{"formula": "KPt2S3 (potassium platinum sulfide)", "sg": "R-3m", "case": "(0001) facet, K termination above 3 S, from the bulk band edges", "xc": "hybrid DFT (HSE06)", "surface ionization energy [eV]": 3.79}
{"formula": "CaCd2Sb2", "sg": "P-3m1", "case": "(10-11) surface", "xc": "r2SCAN+rVV10", "surface ionization energy [eV]": 4.12}
{"formula": "Ca3HfZr2N6 (calcium hafnium zirconium nitride)", "sg": "C2/m", "case": "(1 0 0) facet, N termination above CaZr, N, N and CaHf, from the bulk band edges", "xc": "hybrid DFT (HSE06)", "surface ionization energy [eV]": 3.82}
{"formula": "Pb2MoO5", "sg": "C2/m", "case": "(100) surface, ending in O over Mo, from the bulk band edges", "xc": "hybrid DFT (HSE06)", "surface ionization energy [eV]": 7.96}
{"formula": "SrLaMgTaO6", "sg": "Pc", "case": "(010) surface, ending in O over O and La, from the bulk band edges", "xc": "DFT (r2SCAN)", "surface ionization energy [eV]": 6.73}
{"formula": "TlO3Cl", "sg": "R3m", "case": "(11-20) surface, 6.0 Å film", "xc": "hybrid DFT (HSE06)", "surface ionization energy [eV]": 7.34}
{"formula": "Cd3Hg2S2Te3", "sg": "R3m", "case": "(11-20) facet, 8.8 Å film", "xc": "HISS", "surface ionization energy [eV]": 6.06}
{"formula": "PbZrS3 (lead zirconium sulfide)", "sg": "Pnma", "case": "(0 0 1) facet", "xc": "r2SCAN+rVV10", "surface ionization energy [eV]": 5.92}